| formula | symmetry | functional | remark | result | lab value |
|---|---|---|---|---|---|
| intermetallic Ta₄NiIr | I422, #97 | r2SCAN meta-GGA | - | E_hull 77 meV atom⁻¹; cohesive energy (E_coh) 7.65 eV/atom; DOS at the Fermi level 0.88 per eV per atom; bare Sommerfeld coefficient 12.54 mJ/(mol K²); calculated density 16.44 g cm⁻³; formation enthalpy with spin-orbit coupling -0.399 eV/atom | - |
| intermetallic LaCo₂Ni₃ | Cmmm, #65 | r2SCAN meta-GGA | - | E_hull 51 meV atom⁻¹; cohesive energy (E_coh) 4.68 eV/atom; DOS at the Fermi level 0.54 per eV per atom; bare Sommerfeld coefficient 7.68 mJ/(mol K²); calculated density 8.29 g cm⁻³ | - |
| Y6SnTe3S2 | C2/m | r2SCAN+rVV10 | - | E_hull 47 meV atom⁻¹; cohesive energy (E_coh) 5.31 eV/atom; DOS at the Fermi level 0.42 per eV per atom; bare Sommerfeld coefficient 11.9 mJ/(mol K²); calculated density 5.76 g cm⁻³; formation enthalpy with spin-orbit coupling -1.708 eV/atom | - |
| WBe22 | Fd-3m | r2SCAN meta-GGA | - | E_hull 19 meV atom⁻¹; cohesive energy (E_coh) 4.02 eV/atom; DOS at the Fermi level 0.16 per eV per atom; bare Sommerfeld coefficient 8.5 mJ/(mol K²); calculated density 3.29 g cm⁻³; formation enthalpy with spin-orbit coupling -0.038 eV/atom | density 3.23 g/cm³ (298 K) |
| intermetallic FePd₅ | R32, #155 | r2SCAN meta-GGA | - | E_hull 39 meV atom⁻¹; cohesive energy (E_coh) 4.29 eV/atom; DOS at the Fermi level 0.62 per eV per atom; bare Sommerfeld coefficient 8.76 mJ/(mol K²); calculated density 11.14 g cm⁻³ | - |
| intermetallic CaCoIn₄ | Cmcm, #63 | r2SCAN meta-GGA | - | E_hull 68 meV atom⁻¹; cohesive energy (E_coh) 2.97 eV/atom; DOS at the Fermi level 0.44 per eV per atom; bare Sommerfeld coefficient 6.24 mJ/(mol K²); calculated density 6.77 g cm⁻³ | - |
| Sr2CuN | Cmcm | r2SCAN meta-GGA | - | E_hull 165 meV atom⁻¹; cohesive energy (E_coh) 3.42 eV/atom; DOS at the Fermi level 0.11 per eV per atom; bare Sommerfeld coefficient 1.00 mJ/(mol K²); calculated density 4.54 g cm⁻³ | - |
| HfTa2Mo | Immm | r2SCAN meta-GGA | - | E_hull 58 meV atom⁻¹; cohesive energy (E_coh) 7.04 eV/atom; DOS at the Fermi level 0.94 per eV per atom; bare Sommerfeld coefficient 8.88 mJ/(mol K²); calculated density 14.47 g cm⁻³; formation enthalpy with spin-orbit coupling -0.065 eV/atom | - |
| Zr2Cu2Ag | P4/mbm | r2SCAN meta-GGA | - | E_hull 44 meV atom⁻¹; cohesive energy (E_coh) 4.52 eV/atom; DOS at the Fermi level 0.94 per eV per atom; bare Sommerfeld coefficient 11.05 mJ/(mol K²); calculated density 8.00 g cm⁻³ | - |
| cadmium chromium selenide (CdCr₄Se₈) | F-43m, #216 | r2SCAN meta-GGA | - | E_hull 43 meV atom⁻¹; cohesive energy (E_coh) 3.44 eV/atom; DOS at the Fermi level 0.19 per eV per atom; bare Sommerfeld coefficient 5.7 mJ/(mol K²); calculated density 5.42 g cm⁻³ | - |
| thulium cobalt carbide (TmCoC) | P4₂/mmc, #131 | r2SCAN meta-GGA | - | E_hull 0.0 meV atom⁻¹; DOS at the Fermi level 0.29 per eV per atom; bare Sommerfeld coefficient 2.04 mJ/(mol K²); calculated density 9.13 g cm⁻³; M_tot (excl. 4f) 0.00 μB per formula unit | - |
| intermetallic HfPdZnIn | F-43m, #216 | r2SCAN meta-GGA | - | E_hull 65 meV atom⁻¹; cohesive energy (E_coh) 4.02 eV/atom; DOS at the Fermi level 0.33 per eV per atom; bare Sommerfeld coefficient 3.08 mJ/(mol K²); calculated density 11.04 g cm⁻³; formation enthalpy with spin-orbit coupling -0.431 eV/atom | - |
| intermetallic HoAu₃ | Pmmn, #59 | r2SCAN meta-GGA | 4f levels left out | E_hull 0.0 meV atom⁻¹; DOS at the Fermi level 0.32 per eV per atom; bare Sommerfeld coefficient 2.96 mJ/(mol K²); calculated density 16.1 g cm⁻³; formation enthalpy with spin-orbit coupling -0.784 eV/atom | - |
| barium copper gold antimonide (Ba₂CuAu₃Sb₄) | P-4m2, #115 | r2SCAN+rVV10 | - | E_hull 28 meV atom⁻¹; cohesive energy (E_coh) 3.75 eV/atom; DOS at the Fermi level 0.33 per eV per atom; bare Sommerfeld coefficient 7.8 mJ/(mol K²); calculated density 9.14 g cm⁻³; formation enthalpy with spin-orbit coupling -0.629 eV/atom | - |
| Y4Sb2PSe | P2/m | r2SCAN+rVV10 | - | E_hull 43 meV atom⁻¹; cohesive energy (E_coh) 5.35 eV/atom; DOS at the Fermi level 0.23 per eV per atom; bare Sommerfeld coefficient 4.40 mJ/(mol K²); calculated density 5.61 g cm⁻³; formation enthalpy with spin-orbit coupling -1.695 eV/atom | - |
| barium scandium telluride (BaScTe₂) | R-3m, #166 | r2SCAN+rVV10 | - | E_hull 88 meV atom⁻¹; cohesive energy (E_coh) 4.51 eV/atom; DOS at the Fermi level 0.60 per eV per atom; bare Sommerfeld coefficient 5.68 mJ/(mol K²); calculated density 5.60 g cm⁻³; formation enthalpy with spin-orbit coupling -1.642 eV/atom | - |
| intermetallic MgTi₅Zn₆ | Immm, #71 | r2SCAN meta-GGA | - | E_hull 36 meV atom⁻¹; cohesive energy (E_coh) 3.04 eV/atom; DOS at the Fermi level 0.40 per eV per atom; bare Sommerfeld coefficient 11.4 mJ/(mol K²); calculated density 5.82 g cm⁻³ | - |
| titanium iron boride (TiFe₂₂B₆) | Fm-3m, #225 | r2SCAN meta-GGA | - | E_hull 69 meV atom⁻¹; cohesive energy (E_coh) 5.13 eV/atom; DOS at the Fermi level 0.49 per eV per atom; bare Sommerfeld coefficient 33.3 mJ/(mol K²); calculated density 7.32 g cm⁻³ | - |
| intermetallic LiCaPb | P-6m2, #187 | r2SCAN meta-GGA | - | E_hull 0.0 meV atom⁻¹; cohesive energy (E_coh) 2.76 eV/atom; DOS at the Fermi level 0.33 per eV per atom; bare Sommerfeld coefficient 2.31 mJ/(mol K²); calculated density 5.45 g cm⁻³; formation enthalpy with spin-orbit coupling -0.625 eV/atom | - |
| Ni5ZnSe | P4/mmm | r2SCAN meta-GGA | - | E_hull 132 meV atom⁻¹; cohesive energy (E_coh) 4.01 eV/atom; DOS at the Fermi level 0.30 per eV per atom; bare Sommerfeld coefficient 5.04 mJ/(mol K²); calculated density 8.64 g cm⁻³ | - |
| Ca5Zn3 | I4/mcm | r2SCAN meta-GGA | - | E_hull 0.0 meV atom⁻¹; cohesive energy (E_coh) 2.05 eV/atom; DOS at the Fermi level 0.89 per eV per atom; bare Sommerfeld coefficient 16.80 mJ/(mol K²); calculated density 2.80 g cm⁻³ | - |
| intermetallic ZrAuZn₃ | P2₁/m, #11 | r2SCAN meta-GGA | - | E_hull 36 meV atom⁻¹; cohesive energy (E_coh) 3.03 eV/atom; DOS at the Fermi level 0.32 per eV per atom; bare Sommerfeld coefficient 3.80 mJ/(mol K²); calculated density 9.93 g cm⁻³; formation enthalpy with spin-orbit coupling -0.335 eV/atom | - |
| intermetallic Pd₃Zn₂Al | P-3m1, #164 | r2SCAN meta-GGA | - | E_hull 13 meV atom⁻¹; cohesive energy (E_coh) 3.83 eV/atom; DOS at the Fermi level 0.36 per eV per atom; bare Sommerfeld coefficient 5.16 mJ/(mol K²); calculated density 9.42 g cm⁻³ | - |
| lanthanum yttrium hafnium nitride (La₂YHfN₄) | P2/m, #10 | r2SCAN meta-GGA | - | E_hull 39 meV atom⁻¹; cohesive energy (E_coh) 6.41 eV/atom; DOS at the Fermi level 0.17 per eV per atom; bare Sommerfeld coefficient 3.28 mJ/(mol K²); calculated density 8.13 g cm⁻³; formation enthalpy with spin-orbit coupling -1.723 eV/atom | - |